Calculated properties

NaMnSi2O6 pyroxene by r²SCAN+U -> unit-cell volume 425.2 Å³, number of atoms in the cell 40
tetragonal calcium fluoride (CaF2) (No. 123) by PBE+D3(BJ) -> volume of the unit cell (Z = 1) 40.87 Å³
monoclinic F6 Fe1 Mn1 (No. 15) by r²SCAN+U -> cell volume 806.4 Å³, number of formula units Z 8, volume per atom 12.60 Å³
monoclinic B4 Ga3 In1 O12 (No. 15) by r²SCAN+rVV10 -> conventional cell volume (80 atoms) 743.2 Å³, volume per atom 9.290 Å³
tetragonal niobium monoboride (NbB) (No. 141) by PET-OMat-S (machine-learned potential) -> volume of the conventional unit cell 185.1 Å³, number of atoms in the cell 16
rhombohedral potassium iodate (KIO3) (No. 146) by r2SCAN -> unit cell volume (hexagonal axes, Z = 12) 1067 Å³
orthorhombic Co5 Fe1 Zr6 (No. 65) by PBEsol -> cell volume V (Z = 2) 372.9 Å³
BaSrAuZn (R3m) by vdW-DF3-opt1 -> unit cell volume (hexagonal axes, Z = 3) 420.2 Å³, volume per atom 35.02 Å³
Y2In2Ga (C2/m) by r2SCAN -> volume of the unit cell 498.2 Å³, number of formula units Z 4
monoclinic Ca4 F4 S1 Se1 (No. 12) by LDA -> unit cell volume 332.8 Å³, number of atoms in the cell 20
Cd4Co (Ibam) by r2SCAN (remark: doubtful) -> cell volume 398.8 Å³, number of formula units Z 4
orthorhombic Br5 Cs2 H1 V2 (No. 38) by r²SCAN+U -> unit cell volume (Z = 4) 1246 Å³
rhombohedral Ir4 P4 S1 Te3 (No. 146) by PET-OMat-S (machine-learned potential) -> unit cell volume (hexagonal axes) 648.6 Å³, number of formula units Z 3
tetragonal Gd3 N6 Nb2 (No. 139) by r2SCAN -> unit cell volume (22 atoms) 308.0 Å³, volume per atom 14.00 Å³
rhombohedral Ba8 O22 V7 (No. 166) by r2SCAN -> volume of the unit cell (hexagonal axes) 1661 Å³, number of atoms in the cell 111, volume per atom 14.96 Å³
Cu3Au-type TaIr3 by MS2 -> cell volume 58.30 Å³, number of atoms in the cell 4
wurtzite boron phosphide by PBE -> unit cell volume 46.97 Å³, number of formula units Z 2
hexagonal titanium orthosilicate (TiSiO4) (No. 186) by PBEsol -> volume of the unit cell (Z = 2) 249.2 Å³
hexagonal NiSe (P63/mmc) by PBE -> unit cell volume (4 atoms) 61.92 Å³
tetragonal As1 Ca1 In2 (No. 123) by HSE06 -> unit cell volume (4 atoms) 100.1 Å³
ZrTiO4 (I41/a) by rigid-ion Morse (force field) -> volume of the unit cell (24 atoms) 263.0 Å³
monoclinic silver chromium thiophosphate (AgCrP2S6) (No. 13) by r²SCAN+rVV10 (remark: not the ground state) -> unit-cell volume 405.9 Å³, number of formula units Z 2
orthorhombic Al3 As5 Ga1 Sc1 (No. 44) by r2SCAN -> conventional cell volume 478.3 Å³, number of atoms in the cell 20
monoclinic Ag5 Cr2 F12 (No. 12) by r²SCAN+U -> unit cell volume (38 atoms) 543.8 Å³
antifluorite magnesium silicide by PW91 -> unit cell volume 257.1 Å³, number of formula units Z 4
rhombohedral Na7 O6 V1 (No. 146) by PBE+U -> volume of the unit cell (hexagonal axes) 543.1 Å³, number of formula units Z 3
A15 Nb3Ge (Pm-3n) by MACE-MPA-0 (machine-learned potential) -> unit cell volume (8 atoms) 136.6 Å³
InSe (F-43m) by LDA -> volume of the conventional unit cell (Z = 4) 262.3 Å³
cubic Li1 Mg1 Pt1 Sb1 (No. 216) by PET-OMAD-S (machine-learned potential) -> unit cell volume (16 atoms) 269.5 Å³
trigonal Ga1 In1 P2 (No. 156) by MACE-MPA-0+D3(BJ) (machine-learned potential) -> unit cell volume (8 atoms) 185.0 Å³
trigonal Hf1 Mo1 N3 Ti1 (No. 164) by HSEsol -> volume of the unit cell (Z = 2) 120.7 Å³
hexagonal B1 Be1 Mo1 (No. 194) by r2SCAN -> cell volume V 55.62 Å³, number of formula units Z 2